| formula | space group | system | functional | remark | result | lab value |
|---|---|---|---|---|---|---|
| Sr₂Rh₁₂As₇ | P6̄ | - | r2SCAN | - | width of the photon-energy interval showing hyperbolic behaviour 0.00 eV; C* (CIE L*C*h) 3; L* colour parameter 79; a* (CIE 1976 L*a*b*) -1; CIELAB b* 3; lowest principal plasma energy 1.76 eV | - |
| MgZrRu₄ | F4̄3m | - | optB88-vdW | - | density of electronic states g(E) within roughly 0.2 eV on either side of the Fermi level 1.212 states/eV per atom | - |
| cotunnite-type CaCl₂ | Pnma | - | HISS | - | calculated band gap Eg 7.35 eV | CaCl2 (Pnnm): band gap = 10.5 eV (single crystal, XPS and quantum yield) |
| CaY₂Ni₄Ga₂ | C2/m | - | r2SCAN | - | atomic volume 17.9 Å3/atom | - |
| CrAs | P63/mmc | - | r2SCAN | - | ε′(633 nm) 9.6; imaginary part of the relative permittivity at 633 nm 12 | - |
| Na2PtSe2 | Cmc21 | - | r2SCAN shifted to the HSE06 gap | - | calculated energy difference ΔE (absorption onset minus band gap) 0.63 eV; direct-transition absorption onset at α = 10 × 10⁴ cm⁻¹ 2.66 eV; 589 nm absorption coefficient due to k-conserving transitions 0.00 per μm; photovoltaic efficiency limit of a 0.5 μm film from direct optical transitions 9.4 % | - |
| CsNaAgCl₃ | P2₁/m | - | r2SCAN+rVV10 | - | atomic volume 28.2 Å3/atom | - |
| Mg₂Pd₃Au | Cmmm | - | r2SCAN | - | DOS at EF 0.24 per eV per atom | - |
| LiGaAs₂O₇ | C2 | - | r2SCAN shifted to the HSE06 gap | - | direct-transition absorption onset at α = 1 × 10⁴ cm⁻¹ 5.29 eV; calculated energy difference ΔE (absorption onset minus band gap) 0.26 eV; direct-transition absorption onset at α = 10 × 10⁴ cm⁻¹ 6.17 eV; 589 nm absorption coefficient due to k-conserving transitions 0.00 per μm; photovoltaic efficiency limit of a 0.5 μm film from direct optical transitions 0.0 % | - |
| MgSnF₄ | C2 | - | HSE06 | - | calculated band gap Eg 4.45 eV | - |
| BiCdSe₂Br | Pnma | - | r2SCAN+rVV10 | - | incompressibility 41 GPa | - |
| perovskite KZnF₃ | - | - | r2SCAN | - | E_hull 0.0 meV/atom; cohesive energy (E_coh) 3.83 eV per atom; ρ_calc 4.05 g/cc | density = 4.02 g/cm³ (perovskite) |
| La₂Pt₃Al₄Si₂ | Cmmm | - | r2SCAN | - | average partial charge on lanthanum by Bader partitioning 1.58 e; average partial charge on platinum by Bader partitioning -3.22 e; average partial charge on aluminum by Bader partitioning 1.89 e; average partial charge on silicon by Bader partitioning -0.52 e | - |
| Sr₄CoMn₂O₉ | P1 | - | r2SCAN+U | - | effective valence band density of states (300 K) 4.9e+20 cm^-3; separation of the two highest valence bands in the VBM spin channel 0.05 eV; E_VBM − E_VBM(opposite spin) 0.00 eV | - |
| Y₂Zn₂Te | P6̄m2 | - | r2SCAN | - | partial DOS of Y 4d states at EF per eV and Y atom 1.01; partial DOS of Zn 3d states at EF per eV and Zn atom 0.015; partial DOS of Te 5s states at EF per eV and Te atom 0.009; partial DOS of Te 5p states at EF per eV and Te atom 0.050 | - |
| ordered LaAs₀.₂₅P₀.₇₅ | Cmmm | - | r2SCAN+rVV10 | - | R(450 nm) 31 %; R(550 nm) 31 %; R(633 nm) 33 %; R(650 nm) 34 % | - |
| SrLa2WO7 | P21/c | - | HSE06 | - | calculated band gap Eg 4.64 eV | - |
| Er(101̄1) [P6₃/mmc] on CaO(100) [Fm3̄m] | - | - | r2SCAN+rVV10 | this method failed a lab check: work of separation | work of separation per unit area 1.15 J m⁻² | - |
| Mg16Cr7N24S | Pm | - | HSE06 | the magnetic order is undecided | largest atomic magnetic moment 1.57 Bohr magnetons; saturation magnetization 0.17 T; energy by which FM order is favored over the best competing order 2 meV per magnetic atom | - |
| RhAl₂ | P6̄2m | Pd substituting for Rh (site 1 of 2), dopant: Pd, 5.56% | r2SCAN+SOC | - | density of electronic states g(E) within roughly 0.4 eV on either side of the Fermi level 0.280 states/eV per atom | - |
| Ba₂InGaO₅ | Ima2 | Cd substituting for Ga, 1 in every 4 substituted | r2SCAN | doubtful: it includes the strain energy of another functional's geometry | energy of substitution 4.44 eV | - |
| Tl2NiRh3F12 | R-3m | - | HSE06 | - | calculated single-spin-channel band gap 3.56 eV | - |
| Cu₂ZrTe₂Se | C2/m | electron carriers | r2SCAN + spin-orbit coupling | The undoped crystal's own electrons and holes change the coefficient by 10 μV/K or more up to 10¹⁸ per cm³ at 300 K, up to 10¹⁹ at 600 K and up to 10²⁰ at 900 K, and the second set's often at heavier doping and lower temperature too. Those values, of which some even have their sign reversed, hang on the gap, and on giving electrons and holes the same relaxation time. r2SCAN usually makes a gap too narrow. HSE06 gives these bands a gap of 0.60 eV | thermopower at 900 K for a doping level of 1e+18 cm⁻³ 53 uV/K; thermopower at 900 K for a doping level of 1e+20 cm⁻³ -200 uV/K; thermopower at 900 K for a doping level of 1e+21 cm⁻³ -79 uV/K | - |
| Sr₂SiSe₂S₂ | P2₁/m | - | r2SCAN+rVV10 | - | frequency of the highest phonon mode 545 cm-1; highest zone-center longitudinal optical phonon frequency 543 cm-1; DOS-weighted average phonon frequency ωav 190 cm-1; θD (from mean phonon frequency) 365 K; largest phonon band gap 98 cm-1; ZPE 35.4 meV/atom | - |
| NaLaSn₆ | Fm3̄m | - | r2SCAN | - | ΔEf -0.30 eV per atom | - |
| Fe₄N(100) [Pm3̄m] on NbGa₃(001) [I4/mmm] | - | - | r2SCAN+rVV10 | - | work of separation per unit area 4.60 J m⁻²; minimum interfacial distance 2.56 Å; contact potential Vc -0.209 eV | - |
| W₂RuC | P6₃/mmc | - | r2SCAN | - | ρ_calc 15.77 g/cc; E_compound − E_competing phases 84 meV/atom; cohesive energy (E_coh) 7.48 eV per atom; DOS at the Fermi level 0.43 per eV per atom | - |
| Tl₂Cd₃F₈ | C2/m | - | r2SCAN | - | E_hull 51 meV/atom; cohesive energy (E_coh) 3.37 eV per atom; ρ_calc 5.98 g/cc; ΔEf with SOC -2.230 eV per atom | - |
| YLuTa₂S₈ | P2/m | 2/2 superlattice | rVV10 | - | ΔEf -1.48 eV per atom | - |
| NiCl₆F₂ | C2/m | - | r2SCAN+U+rVV10 | - | partial DOS of Ni 3d states at EF per eV and Ni atom 0.31; partial DOS of Cl 3p states at EF per eV and Cl atom 0.31; partial DOS of F 2p states at EF per eV and F atom 0.22 | - |
| Ba₄Au | Pm3̄m | - | r2SCAN | - | stiffness matrix element C11 25.8 GPa; stiffness matrix element C12 9.1 GPa; stiffness matrix element C44 7.5 GPa | - |
| Zn₃(AsO₄)₂(011) | P2₁/c | top layer O (out of AsO), then Zn, O, As (out of AsO) and O | r2SCAN | - | out-of-plane displacement of outer oxygen atoms (positive away from the slab centre) -0.15 Å | - |